{"formula": "Ba2InSnTe5", "sg": "Cmc21, orthorhombic", "xc": "r2SCAN+rVV10", "shortest In–Te distance [Å]": 2.76, "shortest Sn–Te distance [Å]": 2.86, "shortest Ba–Te distance [Å]": 3.48}
{"formula": "Ta2O5 glass", "case": "W substituting for Ta, average over sites", "xc": "DFT-HSE06", "remark": "this method failed its lab check; a learned potential made the glass", "(+/0) CTL above the VBM [eV]": 3.67, "(+/0) CTL below the CBM [eV]": 1.22, "(0/-) CTL above the VBM [eV]": 4.21, "(0/-) CTL below the CBM [eV]": 0.68, "(-/2-) CTL above the VBM [eV]": 4.74, "(-/2-) CTL below the CBM [eV]": 0.14}
{"formula": "hcp zirconium", "xc": "BEEF-vdW", "compressional wave velocity vp [km/s]": 4.73, "transverse elastic wave velocity [km/s]": 2.40, "θD [K]": 278, "experiment": "longitudinal speed of sound = 4.65 km/s (polycrystal, 293 K), transverse speed of sound = 2250 m/s, or 2.25 km/s (hexagonal, 298 K), Debye temperature = 290 K (hexagonal)"}
{"formula": "Y3NiIn3Ga2", "sg": "P-62m, hexagonal", "xc": "DFT-r2SCAN", "incompressibility [GPa]": 83}
{"formula": "Ba3In2(PO4)4", "sg": "P21/c", "xc": "DFT-r2SCAN", "atomic volume [Å3/atom]": 14}
{"formula": "B4 zinc monoxide", "case": "defect pair of Sn substituting for Zn and F substituting for O", "xc": "DFT-r2SCAN", "complex binding energy for F_O[+] + Sn_Zn[2+] ⇌ (F_O-Sn_Zn)[3+] (positive = bound) [eV]": -1.17}
{"formula": "SiO2 (101) [P41212]/hexagonal perovskite Ba5Ta4O15 (0001) heterostructure", "xc": "r2SCAN+rVV10 with HSE06 band edges", "valence band step from the substrate to the film [eV]": -3.75, "conduction band step from the substrate to the film [eV]": -0.55}
{"formula": "Sc5TiAu4", "sg": "P4/mmm", "xc": "DFT-r2SCAN", "remark": "metallic, and in good metals electrons carry most of the heat", "bulk/shear modulus ratio": 3.03, "longitudinal sound velocity [km/s]": 4.05, "transverse speed of sound [km/s]": 1.94, "average sound speed v_avg [km/s]": 2.18, "θD [K]": 240, "κ_min [W m-1 K-1]": 0.60}
{"formula": "Au2InGaS4", "sg": "I-42m, tetragonal", "xc": "DFT-r2SCAN", "formation energy [eV/atom]": -0.4}
{"formula": "SrAl2Se4", "sg": "Cccm", "xc": "DFT-r2SCAN", "lowest optical phonon frequency at Γ (imaginary shown as negative) [cm^-1]": 48.57, "orientation-averaged phonon thermal conductivity at room temperature [W m-1 K-1]": 2.434, "mean κ_lat of the monoisotopic crystal at room temperature [W m-1 K-1]": 2.471}
{"formula": "GaAlSeS", "sg": "P-3m1, trigonal", "case": "two-dimensional crystal, layer count 4", "xc": "r2SCAN+D3(BJ)", "cleavage energy Ecl [J m-2]": 0.3}
{"formula": "CdCoF6", "sg": "R-3, rhombohedral", "xc": "r2SCAN+U", "average spin moment per Co atom including induced moments [μ_B]": 1}
{"formula": "HfZrCTe", "sg": "P63mc", "case": "neutral Te vacancy, 32-atom cell, from the pure elements", "xc": "MS-PBEl", "remark": "doubtful: it includes the strain energy of another functional's geometry", "ΔEf [eV]": 2.9}
{"formula": "cubic TaC (100)/olivine-type BeAl2O4 (100)", "xc": "r2SCAN+rVV10", "remark": "this method failed a lab check: work of separation", "work of separation [J m-2]": 1.45}
{"formula": "PrGdCu2O2Se2", "sg": "P4mm, tetragonal", "xc": "DFT-HSE06", "remark": "4f levels left out", "calculated smallest direct band-gap energy Eg,dir [eV]": 2.46}
{"formula": "CsTlSn2Cl6", "sg": "C2/c, monoclinic", "xc": "r2SCAN+rVV10", "average Cs Bader charge [e]": 0.88, "average Tl Bader charge [e]": 0.74, "average Sn Bader charge [e]": 1.27, "average Cl Bader charge [e]": -0.69}
{"formula": "Na2MgMn2O6", "sg": "C2/m, monoclinic", "xc": "r2SCAN+U", "valence-band effective DOS at room temperature [per cm³]": 1e+20, "VB1–VB2 splitting in the spin channel of the VBM [eV]": 0.23, "E_VBM − E_VBM(opposite spin) [eV]": 0.37}
{"formula": "Ra2LuPuO6", "sg": "Fm-3m", "xc": "r2SCAN+U", "main component Vzz of the EFG tensor at O [×10²¹ V/m²]": 1.66, "(Vxx − Vyy)/Vzz at the O site": 0.00, "unsigned quadrupole coupling constant (QCC) of O [MHz]": 1.03, "highest pure quadrupole resonance frequency of oxygen [MHz]": 0.308}
{"formula": "LaGaOS2", "sg": "Pbcm, orthorhombic", "case": "calculated at 600 K", "xc": "DFT-r2SCAN", "upper cut-off frequency enclosing 50% of the integrated spectral thermal conductivity κ(ω) for 100 nm grains [cm^-1]": 67, "upper cut-off frequency enclosing 90% of the integrated spectral thermal conductivity κ(ω) for 100 nm grains [cm^-1]": 413}
{"formula": "hexagonal Zr5Ge3 (10-10)/half-Heusler YPtSb (110)", "xc": "r2SCAN+rVV10", "remark": "this method failed a lab check: work of separation", "work of separation [J m-2]": 2.77}
{"formula": "ScCoSi", "sg": "Pnma", "xc": "DFT-PBEsol", "incompressibility [GPa]": 152}
{"formula": "ScMoO4F", "sg": "C2/m, monoclinic", "xc": "DFT-r2SCAN", "convex hull distance ΔE_hull [meV/atom]": 19, "cohesion energy [eV/atom]": 6.08, "crystal density [g/cm^3]": 3.19}
{"formula": "Y3CuGeS7", "sg": "P63", "case": "Ge on Y's site", "xc": "r2SCAN with HSE06 band edges", "(0/-) CTL above the VBM [eV]": 0.63, "(0/-) CTL below the CBM [eV]": 2.23}
{"formula": "Ba3Al2Sn2", "sg": "Immm, orthorhombic", "xc": "PBEsol with spin–orbit coupling", "plasma frequency ωp [eV]": 2.1, "root-mean-square Fermi velocity [×10⁶ m/s]": 0.37, "ω_log [meV]": 11, "Allen–Dynes root-mean-square phonon frequency ω2 [meV]": 14, "λ⟨(ħω)²⟩ [meV²]": 64, "phonon energy at which the cumulative electron-phonon coupling λ(ω) reaches half its total [meV]": 11}
{"formula": "GaB2NP2", "sg": "P3m1, trigonal", "case": "at the lattice parameters of GaB2NAs2", "xc": "HISS", "calculated minimum direct band gap [eV]": 2.075}
{"formula": "NiPt2Cd", "sg": "P4/mmm, tetragonal", "xc": "DFT-r2SCAN", "shear modulus G [GPa]": 65, "Young's modulus of elasticity [GPa]": 175}
{"formula": "Ba8IrAgAu2", "sg": "P2/m, monoclinic", "xc": "DFT-r2SCAN", "Ba 5d partial density of states at the Fermi level per eV per Ba atom": 0.58, "Ir 5d partial density of states at the Fermi level per eV per Ir atom": 0.11, "Ag 4d partial density of states at the Fermi level per eV per Ag atom": 0.012, "Au 5d partial density of states at the Fermi level per eV per Au atom": 0.018}
{"formula": "Sr2La2MgMnO8", "sg": "Pmm2", "xc": "r2SCAN+U", "shortest Mn–O distance [Å]": 1.86, "shortest Mg–O distance [Å]": 1.98, "shortest La–O distance [Å]": 2.32, "shortest Sr–O distance [Å]": 2.38}
{"formula": "MgCdSe2", "sg": "Amm2, orthorhombic", "case": "(100) biaxial strain, ε∥ = +1%, ε⊥ = 0", "xc": "DD-r2SCANH", "photon energy at which the absorption coefficient reaches 10 μm⁻¹ [eV]": 3.960, "reflectivity R(λ = 589 nm) [%]": 14.63, "589 nm refractive index": 2.239, "absorption index k at 589 nm": 0.000, "193 nm refractive index": 2.633, "absorption index k at 193 nm": 1.151}
{"formula": "Tl2PdHgI6", "sg": "C2/m, monoclinic", "xc": "DFT-PBEsol", "atomic volume [Å3/atom]": 37}
{"formula": "C4H11Br2N", "sg": "Pnma, orthorhombic", "xc": "r2SCAN+rVV10 shifted to the HSE06 gap", "photon energy at which the direct absorption coefficient reaches 1 μm⁻¹ [eV]": 5.57, "calculated offset of the absorption onset above the band gap [eV]": 0.06, "photon energy at which the direct absorption coefficient reaches 10 μm⁻¹ [eV]": 5.64, "direct contribution to the absorption coefficient at 589 nm [per μm]": 0.00, "theoretical maximum power conversion efficiency of a 0.5 μm thick solar cell from direct absorption [%]": 0.0}
{"formula": "L21 Co2MnGe (100)/cubic BaZrO3 (100), coincidence cell 2", "xc": "r2SCAN+rVV10", "remark": "this method failed a lab check: work of separation", "work of separation [J m-2]": 2.96}